Simulation summary

formula & symmetry & functional & polycrystalline longitudinal elastic wave velocity vl [km/s] & isotropic aggregate VS [km/s] & Debye temperature ΘD from the average sound velocity [K] \\
\hline
Co1 Pt1 Si1 & F-43m & MACE-MPA-0 (machine-learned potential) & 4.891 & 2.405 & 334.0 \\